* Co2ZnGe2 in Pmmn, orthorhombic: r2SCAN meta-GGA net spin moment 0.00 μ_B/atom
* BaCa2LaIr in P4/mmm, tetragonal: r2SCAN meta-GGA electric field gradient Vzz at Ba 0.40 ×10²¹ V/m², ηQ(Ba) 0.00, absolute value of the nuclear quadrupole coupling constant of barium 2.29 MHz, highest zero-field quadrupole resonance frequency of the Ba nuclei 1.15 MHz, electric field gradient Vzz at Ca -5.78 ×10²¹ V/m², ηQ(Ca) 0.03
* SrMgPtAg in R3m, rhombohedral: r2SCAN meta-GGA Sr 4d PDOS at EF (states/eV/Sr atom) 0.38, Pt 5d PDOS at EF (states/eV/Pt atom) 0.15, Ag 4d PDOS at EF (states/eV/Ag atom) 0.022
* BaPtV2O8 in P-3, trigonal, T/K = 300: r2SCAN meta-GGA intragrain lattice thermal conductivity along a for a grain size of 100 nm 2.0 W m⁻¹ K⁻¹, single-grain lattice thermal conductivity κl (b axis, 100 nm grain) 2.0 W m⁻¹ K⁻¹, c-axis κph within one 100 nm crystallite 1.6 W m⁻¹ K⁻¹
* Cs2UO2Cl4 in C2/m, monoclinic, holes: r2SCAN+SOC (remark: The holes are so heavy that they may hop rather than move in bands, which the calculation assumes) thermopower at 600 K for a doping level of 1e+18 cm⁻³ 804 uV/K, thermopower at 600 K for a doping level of 1e+19 cm⁻³ 606 uV/K, thermopower at 600 K for a doping level of 1e+20 cm⁻³ 407 uV/K, thermopower at 600 K for a doping level of 1e+21 cm⁻³ 206 uV/K
* BaGaWO5 in C2/c: r2SCAN+U AFM ordering temperature (TN) 33 K, MFA critical temperature Tc 102 K, paramagnetic Curie–Weiss temperature 89 K, magnon energy bandwidth 103 meV, fastest spin-wave speed 7.3 km/s, spin-wave velocity along the slowest direction 1.6 km/s
* Cd4TeSe3 in I-42m, tetragonal: r2SCAN meta-GGA bulk modulus 48 GPa
* W3Mn in Cmmm: AM05 formation enthalpy 0.07 eV/atom